DFT results

FeTlBr2F (P4/mmm) by r2SCAN+U -> effective mass of electrons in the (001) plane 0.31 m_e, electron effective mass along the c axis 0.20 m_e